Computed values

- tetragonal Mg$_5$Ni$_3$O$_8$ [I4/mmm, #139]: r²SCAN, quasi-harmonic to first order, at constant pressure, with the electrons' part, if any heat capacity at constant pressure at 300 K by r2SCAN 312 J/(mol K)
- monoclinic Pa$_3$Cu$_2$Si$_4$ [C2/m, #12]: r2SCAN energy above hull 0.0 meV/atom, cohesive energy 5.59 eV/atom, states at Fermi level 0.83 per eV per atom, unenhanced Sommerfeld coefficient 17.73 mJ/(mol K²), density 9.33 g/cm³, formation energy with spin-orbit coupling -0.553 eV/atom
- kojonenite (Pd$_7$SnTe$_2$): r2SCAN energy above hull 57 meV/atom, cohesive energy 4.00 eV/atom, states at Fermi level 0.46 per eV per atom, unenhanced Sommerfeld coefficient 10.8 mJ/(mol K²), density 10.1 g/cm³, formation energy with spin-orbit coupling -0.338 eV/atom
- monoclinic Na$_2$CrNpSe$_4$ [P2/m, #10]: r2SCAN energy above hull 71 meV/atom, cohesive energy 3.89 eV/atom, states at Fermi level 0.23 per eV per atom, unenhanced Sommerfeld coefficient 4.32 mJ/(mol K²), density 5.65 g/cm³, formation energy with spin-orbit coupling -1.361 eV/atom
- tetragonal TiFeCo$_2$ [P4/mmm, #123]: r2SCAN energy above hull 13 meV/atom, cohesive energy 5.00 eV/atom, states at Fermi level 0.34 per eV per atom, unenhanced Sommerfeld coefficient 3.24 mJ/(mol K²), density 7.42 g/cm³
- amorphous silicon-sulfur (33 at.% Si and 67 at.% S): r²SCAN+rVV10 (remark: a learned potential made the glass) vibrational entropy at 300 K 3.09 k_B per atom, zero-point energy 55.6 meV/atom
- In12GeBi3 [P4/mmm]: r2SCAN energy above hull 106 meV/atom, cohesive energy 2.40 eV/atom, states at Fermi level 0.49 per eV per atom, unenhanced Sommerfeld coefficient 18.4 mJ/(mol K²), density 7.92 g/cm³, formation energy with spin-orbit coupling 0.071 eV/atom
- monoclinic BaSr$_3$Ga [C2/m, #12]: r2SCAN energy above hull 49 meV/atom, cohesive energy 2.22 eV/atom, states at Fermi level 0.58 per eV per atom, unenhanced Sommerfeld coefficient 6.85 mJ/(mol K²), density 3.38 g/cm³